{"formula": "δ′-Ti2N", "sg": "I41/amd", "xc": "RPBE", "adsorption energy of N by RPBE [eV]": -3.43}